First-principles data

r2SCAN+U predicts that Ca2Ge3O8 (No. 12) has a lattice thermal conductivity along a at 300 K by the Boltzmann equation in r2SCAN+U of 7.45 W/(m K), a lattice thermal conductivity along b at 300 K by the Boltzmann equation in r2SCAN+U of 6.05 W/(m K), a lattice thermal conductivity along c at 300 K by the Boltzmann equation in r2SCAN+U of 10.04 W/(m K), a lattice thermal conductivity in its best direction at 300 K by the Boltzmann equation in r2SCAN+U of 10.10 W/(m K), a free path beyond which half of the heat is carried at 300 K by the Boltzmann equation in r2SCAN+U of 43.0 nm and a mean lattice thermal conductivity with one isotope of each element at 300 K by the Boltzmann equation in r2SCAN+U of 7.70 W/(m K).